Computed values

* Ti3HfCN3 (space group P4mm): MACE-MPA-0 (machine-learned potential) average volume per atom 10.4 A^3/atom
* (103) Ba2NbO4 surface (space group I4/mmm), outermost layer a half layer of O, subsurface O and Ba: r2SCAN γ_surf 0.97 J m-2
* a-Ge28Sb16Te56: r²SCAN+rVV10 (remark: a learned potential made the glass) density 5.675 g/cm³, Young's modulus E 23.605 GPa, mean coordination 2.856, average bond distance 2.795 Å, formation energy per atom 0.043 eV per atom
* Cd4HgSe6Zn (space group P1): HSE06 E_f -0.70 eV per atom
* As3SnV12 (space group Fm-3): PET-MAD-S 1.6 (machine-learned potential) polycrystalline longitudinal elastic wave velocity v_l 6.505 km/s, transverse elastic wave velocity in the polycrystal 3.568 km/s, Debye temperature Θ_D from the average sound velocity 496.9 K
* F2KRb (space group R-3m): r2SCAN 4p-projected electron count per Rb site in the occupied bands 6.0, Rb 4p-band center vs. VBM (occupied states) -7.28 eV, 3p-projected electron count per K site in the occupied bands 6.0, K 3p-band center vs. VBM (occupied states) -9.72 eV, 2p-projected electron count per F site in the occupied bands 5.8, F 2p-band center vs. VBM (occupied states) -0.24 eV
* (10-10) La3Ni2RhSn3 surface (space group P-62m), film 12.8 angstroms in thickness: HSE06 calculated VBM–CBM gap 0.00 eV
* Cd2Hg2SeTe3 (space group P3m1): PET-OMat-S (machine-learned potential) (remark: without LO-TO splitting) highest phonon wavenumber at q = 0 (without LO–TO splitting) 169 cm-1